DFT results

Sr3LaMn2O8 [Amm2, No. 38] was studied in r2SCAN meta-GGA, where its E_f equals -2.92 eV/atom.

Cu2WO5 [C2/m, No. 12] was studied in r2SCAN+U, where its E_f equals -1.44 eV/atom.

Within HSE06 hybrid DFT, TlAuTe2 [Cmcm, No. 63] is found to have an E_f of -0.17 eV/atom.

Within r2SCAN meta-GGA, Ga3VO7 [R3m, No. 160] is found to have an E_f of -2.20 eV/atom.

Within r2SCAN meta-GGA, Nb3Al2C [P4132, No. 213] is found to have an E_f of -0.56 eV/atom.

Within r2SCAN+U, Sr2UPuO6 [P21/c, No. 14] is found to have an E_f of -3.48 eV/atom.

Within DFT (PBEsol), Sr8Ni7H24 [Pm-3m, No. 221] is found to have an E_f of -0.51 eV/atom.

Within DFT (PBEsol), LaZnAl [Ima2] is found to have an E_f of -0.41 eV/atom.